Simulation summary

Crystal	Space group	Method	Remark	Result
NaAg2LaP2	P-3m1	PET-OMAD-S (machine-learned potential)	-	volume of the conventional unit cell (Z = 1) 123.7 Å³
Hg$_3$Se$_2$Br$_2$	C2/m	B3LYP	it relaxed far from the starting structure	cell volume V (56 atoms) 1931 Å³